{"formula": "A15 Cr3Ge", "xc": "DFT (r2SCAN)", "density [g/cm³]": 7.42, "energy above competing phases [meV/atom]": 39, "cohesive energy [eV/atom]": 3.54, "states at Fermi level [per eV per atom]": 0.61, "observed": "density 7.28 g/cm³ (cubic)"}
{"formula": "a-Hf0.85Mg0.1La0.05Ox", "xc": "r2SCAN+rVV10", "remark": "a learned potential made the glass", "density [g/cm³]": 8.96}
{"formula": "Sr5Sn2As6", "sg": "Pbam", "xc": "r2SCAN+rVV10", "density [g/cm³]": 4.99, "energy above competing phases [meV/atom]": -17, "cohesive energy [eV/atom]": 3.78}
{"formula": "Cs2KAl3F12", "sg": "R-3m", "xc": "DFT (r2SCAN)", "remark": "elastically unstable", "density [g/cm³]": 3.77}